intermetallic CaSc<sub>2</sub>Co<sub>9</sub> (space group R-3m, No. 166)
functional: r2SCAN meta-GGA
magnetic moment: 13.13 μB/formula unit

Co<sub>2</sub>NiSiO<sub>4</sub> (space group Fmm2, No. 42)
functional: optB88-vdW
remark: another spin order may be lower
magnetic moment per formula unit: 6.0 μB